DFT results

r²SCAN predicts that the (100) surface of Ir3Zn7 (space group C2/m) (13.3 Å film) has a surface energy per unit area of 1.83 J m-2.